First-principles data

Task: estimate the DFT-r2SCAN result for As₄BaFe₄Na in Cmmm, No. 65.
Answer: unsigned quadrupole coupling constant (QCC) of Ba 29.1 MHz, max. NQR freq. (Ba) 14.6 MHz, EFG tensor eigenvalue V_zz for Fe 3.14 ×10²¹ V/m² and EFG asymmetry parameter η at the Fe site 0.92

Q: What does DFT-r2SCAN give for Au₂GaGe in R3m, No. 160?
A: The unsigned quadrupole coupling constant (QCC) of Ge is 8.38 MHz and the max. NQR freq. (Ge) is 1.40 MHz.

Q: What does DFT-r2SCAN give for F₆NaRu in R3̄, No. 148?
A: The unsigned quadrupole coupling constant (QCC) of Ru is 4.96 MHz, the max. NQR freq. (Ru) is 1.49 MHz, the EFG tensor eigenvalue V_zz for F is 14.1 ×10²¹ V/m² and the EFG asymmetry parameter η at the F site is 0.04.

Task: estimate the DFT-r2SCAN result for As₄CuLa₂Pd₃ in P4̄m2, No. 115.
Answer: unsigned quadrupole coupling constant (QCC) of Cu 2.89 MHz and max. NQR freq. (Cu) 1.44 MHz

Task: estimate the DFT-r2SCAN result for Au₁₁CaPd in C2/m, No. 12.
Answer: unsigned quadrupole coupling constant (QCC) of Pd 73.8 MHz and max. NQR freq. (Pd) 19.6 MHz

Q: What does r2SCAN+rVV10 give for InAsS4 in I-4?
A: The unsigned quadrupole coupling constant (QCC) of As is 2.83 MHz, the max. NQR freq. (As) is 1.41 MHz, the EFG tensor eigenvalue V_zz for S is 19.3 ×10²¹ V/m², the EFG asymmetry parameter η at the S site is 0.87, the unsigned quadrupole coupling constant (QCC) of S is 32.4 MHz and the max. NQR freq. (S) is 18.1 MHz.

Task: estimate the r2SCAN+U result for CoIn₂NpO₈ in C2/m, No. 12.
Answer: unsigned quadrupole coupling constant (QCC) of In 158 MHz and max. NQR freq. (In) 25.4 MHz

Q: What does r2SCAN+rVV10 give for C₃₂H₃₄N₂O₂S₂ in P1̄, No. 2?
A: The unsigned quadrupole coupling constant (QCC) of N is 4.18 MHz, the max. NQR freq. (N) is 3.27 MHz, the EFG tensor eigenvalue V_zz for S is 19.0 ×10²¹ V/m², the EFG asymmetry parameter η at the S site is 0.89, the unsigned quadrupole coupling constant (QCC) of S is 32.0 MHz and the max. NQR freq. (S) is 18.0 MHz.

Task: estimate the DFT-r2SCAN result for CaIn₂O₈Si₂ in P2₁/c, No. 14.
Answer: unsigned quadrupole coupling constant (QCC) of In 93.7 MHz, max. NQR freq. (In) 15.1 MHz, EFG tensor eigenvalue V_zz for Si 1.78 ×10²¹ V/m² and EFG asymmetry parameter η at the Si site 0.27

Q: What does DFT-r2SCAN give for CoNiSi₄ in R3̄m, No. 166?
A: The unsigned quadrupole coupling constant (QCC) of Ni is 3.34 MHz and the max. NQR freq. (Ni) is 1.67 MHz.

Task: estimate the DFT-r2SCAN result for HfTi4Sn in P6/mmm.
Answer: unsigned quadrupole coupling constant (QCC) of Ti 4.07 MHz, max. NQR freq. (Ti) 0.871 MHz, EFG tensor eigenvalue V_zz for Sn -7.54 ×10²¹ V/m² and EFG asymmetry parameter η at the Sn site 0.00

Q: What does DFT-r2SCAN give for K2S2O8 in P-1?
A: The unsigned quadrupole coupling constant (QCC) of S is 12.8 MHz and the max. NQR freq. (S) is 6.42 MHz.

Task: estimate the DFT-r2SCAN result for Gd3Al5O12 in Ia-3d.
Answer: unsigned quadrupole coupling constant (QCC) of O 1.81 MHz and max. NQR freq. (O) 0.494 MHz

Task: estimate the DFT-r2SCAN result for CaSr₂Zn₃ in P4/mmm, No. 123.
Answer: unsigned quadrupole coupling constant (QCC) of Ca 1.09 MHz and max. NQR freq. (Ca) 0.233 MHz

Task: estimate the r2SCAN+U result for Ca₂NiO₆Pa in C2/m, No. 12.
Answer: unsigned quadrupole coupling constant (QCC) of Ni 0.857 MHz and max. NQR freq. (Ni) 0.449 MHz

Task: estimate the DFT-r2SCAN result for AlGa₂MnS₆ in C2/c, No. 15.
Answer: unsigned quadrupole coupling constant (QCC) of Ga 10.0 MHz, max. NQR freq. (Ga) 5.78 MHz, EFG tensor eigenvalue V_zz for Al 0.32 ×10²¹ V/m², EFG asymmetry parameter η at the Al site 0.34, unsigned quadrupole coupling constant (QCC) of Al 1.14 MHz and max. NQR freq. (Al) 0.336 MHz

Task: estimate the DFT-r2SCAN result for InO₄Sb in P2₁/c, No. 14.
Answer: unsigned quadrupole coupling constant (QCC) of Sb 86.9 MHz and max. NQR freq. (Sb) 25.5 MHz

Q: What does DFT-r2SCAN give for La₂LuO₇Sb in Imma, No. 74?
A: The unsigned quadrupole coupling constant (QCC) of Sb is 149 MHz and the max. NQR freq. (Sb) is 43.8 MHz.

Q: What does DFT-r2SCAN give for La2NiRh2 in Cmce?
A: The unsigned quadrupole coupling constant (QCC) of Ni is 11.9 MHz, the max. NQR freq. (Ni) is 6.66 MHz, the EFG tensor eigenvalue V_zz for Rh is -13.1 ×10²¹ V/m² and the EFG asymmetry parameter η at the Rh site is 0.65.

Task: estimate the DFT-r2SCAN result for Fe₃Ge₂Hf in P6₃/mmc, No. 194.
Answer: unsigned quadrupole coupling constant (QCC) of Ge 18.3 MHz and max. NQR freq. (Ge) 3.05 MHz

Q: What does r2SCAN+rVV10 give for C₆H₄CsNO₃ in P2₁/c, No. 14?
A: The unsigned quadrupole coupling constant (QCC) of N is 1.79 MHz and the max. NQR freq. (N) is 1.70 MHz.

Task: estimate the r2SCAN+rVV10 result for AlAsBr₆ in C2/m, No. 12.
Answer: unsigned quadrupole coupling constant (QCC) of As 130 MHz and max. NQR freq. (As) 71.4 MHz

Q: What does r2SCAN+rVV10 give for Ba2Au3InBi4 in P-4m2?
A: The unsigned quadrupole coupling constant (QCC) of In is 197 MHz and the max. NQR freq. (In) is 32.8 MHz.

Q: What does r2SCAN+rVV10 give for CrH₁₂N₄O₄Pd in I4₁/amd, No. 141?
A: The unsigned quadrupole coupling constant (QCC) of O is 1.93 MHz, the max. NQR freq. (O) is 0.579 MHz, the EFG tensor eigenvalue V_zz for N is -2.73 ×10²¹ V/m², the EFG asymmetry parameter η at the N site is 0.12, the unsigned quadrupole coupling constant (QCC) of N is 1.35 MHz and the max. NQR freq. (N) is 1.05 MHz.